Calculated properties

[r²SCAN+rVV10 shifted to the HSE06 gap] ZnK2GeTe4 (#121): calculated onset above band gap = 0.86 eV, onset of direct absorption at 10 per μm = 2.26 eV, direct absorption at 589 nm = 4.4 per μm, efficiency of an ideal solar cell 0.5 μm thick by direct absorption = 12.5 %
[r2SCAN] SrCa2Si6 (C2/m): unscreened plasma energy of free electrons = 2.91 eV, least unscreened plasma energy over polarisations = 2.33 eV, lowest plasmon = 14.10 eV, sunlight absorbed by an opaque piece = 60 %, daylight through a 10 nm film = 28 %, width of hyperbolic range = 0.00 eV
[r2SCAN] Mn6V5Ti (#65): resistivity times mean free path along worst axis = 13.5 ×10⁻¹⁶ Ω m², spin polarisation of current = 28 %
[HSE06] RuAsP (#10): calculated band gap = 0.68 eV [experiment: RuAsP (phase not stated): optical gap = 0.8 eV (298 K, approximate, sintered powder, diffuse reflectance)]
[r2SCAN] RuNb4Ta5 (#123): volume = 17.5 Å³/atom
[r2SCAN] Ni2YGe2 (#139): shear modulus = 55.4 GPa, Young's modulus = 145 GPa, Poisson ratio = 0.31, density = 7.34 g/cm³, hydrostatic bulk modulus = 130 GPa, universal anisotropy index = 0.25
[r2SCAN] GaNi8B2 (#12): electrons per atom (filled shells, B 2p) = 2.8, band centre from the Fermi level (filled shells, B 2p) = -4.66 eV
[r²SCAN+U] FeCuPb2Sr2O6 (#30) (remark: without scattering by spins): lattice thermal conductivity along a at 300 K by the Boltzmann equation in r2SCAN+U = 1.36 W/(m K), lattice thermal conductivity along b at 300 K by the Boltzmann equation in r2SCAN+U = 1.87 W/(m K), lattice thermal conductivity along c at 300 K by the Boltzmann equation in r2SCAN+U = 2.08 W/(m K), lattice thermal conductivity in its best direction at 300 K by the Boltzmann equation in r2SCAN+U = 2.08 W/(m K), mean lattice thermal conductivity with one isotope of each element at 300 K by the Boltzmann equation in r2SCAN+U = 1.78 W/(m K)
[r2SCAN] Sc2ZnAl (Fm-3m): interband ε2 (3 eV) = 12, interband ε2 (5 eV) = 7.2
[r2SCAN] TiSrSiO5 (#15): hole Frohlich coupling = 5.05, hole polaron binding = 400 meV, mean longitudinal polar phonon = 73 meV
[r2SCAN] Co3Pt12Cu (P4/mmm): calculated band gap = 0.00 eV
[r²SCAN+U] PuPbKCl6 (#102): electrons per atom (filled shells, K 3p) = 6.0, band centre from the valence band top (filled shells, K 3p) = -12.40 eV, electrons per atom (filled shells, Pb 6s) = 2.0, band centre from the valence band top (filled shells, Pb 6s) = -6.76 eV, electrons per atom (filled shells, Pb 6p) = 1.1, electrons per atom (filled shells, Pu 6d) = 1.7
[LDA] Ni4YB (#191), +1% biaxial strain in the (0001) plane: density of states within about 0.4 eV of the Fermi level = 0.607 states/eV per atom
[r²SCAN+rVV10] Ag3InGa2Se6 (I-4): rms displacement along one axis at 298 K (Ag) = 0.199 Å, rms displacement along one axis at 298 K (In) = 0.132 Å, rms displacement along one axis at 298 K (Ga) = 0.122 Å, rms displacement along one axis at 298 K (Se) = 0.138 Å
[r2SCAN] ZnMg2Ca3 (#63): resistivity times mean free path along worst axis = 26.4 ×10⁻¹⁶ Ω m², spin polarisation of current = 5 %
[HSE06] Cd3Se2S (#9), (0 1 0) facet, Cd2Se2 termination above Cd2SeS, from the bulk band edges: surface electron affinity = 4.70 eV
[r2SCAN] SrSc2Te4 (Pnma), gap: own, wavelength: 589, thickness: 500: calculated height of the onset of absorption above the band gap = 0.50 eV, calculated Kane energy of the transition across the least direct gap = 0.00 eV, refractive index at 589 nm = 3.77, birefringence at 589 nm = 0.429
[r²SCAN+rVV10] C8H7BrN2 (P21/c): electron mass (along b) = 3.8 m_e, electron mass (at 32° from [10−1]) = 4.0 m_e, electron mass (at 20° from [101]) = 9.9 m_e
[r2SCAN] AlZn2La (#63), (0 0 1) facet, Zn termination above Zn and, on the other side, LaAl termination above Zn: mean surface energy = 1.17 J/m², mean tensile surface stress averaged over directions = 0.6 N/m
[r²SCAN+rVV10] SnYLaBaOS (#129): energy above competing phases = 30 meV/atom, states at Fermi level = 0.12 per eV per atom
[r2SCAN] diamond (C), Mg at a substitutional site adjacent to O at a substitutional site: transition level above valence band (+2/+1) = -0.06 eV, transition level above valence band (+1/0) = 0.94 eV, transition level above valence band (0/-1) = 1.77 eV, transition level above valence band (-1/-2) = 3.44 eV
[r²SCAN+U] NiLiF4 (#14): effective density of valence states at 300 K = 7e+19 per cm³, distance to the next valence band of its spin = 0.52 eV, distance to the valence top of the other spin = 0.48 eV
[r²SCAN shifted to the HSE06 gap] SrGe2F11 (#46): refractive index at 589 nm (along a) = 1.40, refractive index at 589 nm (along b) = 1.37, refractive index at 589 nm (along c) = 1.71
[r2SCAN] InAuMgSc (#216): permittivity at 633 nm (ε1) = -0.08, permittivity at 633 nm (ε2) = 12